compound & symmetry & theory & La root mean square displacement (1D RMSD) at 0 K [Å] & Pt root mean square displacement (1D RMSD) at 0 K [Å] & Si root mean square displacement (1D RMSD) at 0 K [Å] \\
\hline
LaPtSi$_2$ & Cmcm, #63 & r²SCAN & 0.034 & 0.030 & 0.050 \\